First-principles data

orthorhombic Fe₂Gd₂Mn in No. 71 by DFT (PBEsol) -> unit-cell volume 169.9 Å³, number of formula units Z 2, volume per atom 16.99 Å³
pyrite-type MnTe2 in Pa-3 by rev-vdW-DF2 -> cell volume V 258.0 Å³, number of atoms in the cell 12, volume per atom 21.50 Å³
A15 IrTi₃ by DFT (PBE) -> unit-cell volume 125.9 Å³, number of formula units Z 2
hexagonal Ga₆Pt₄Y in No. 187 by DFT (r2SCAN) -> volume of the unit cell 185.6 Å³, number of atoms in the cell 11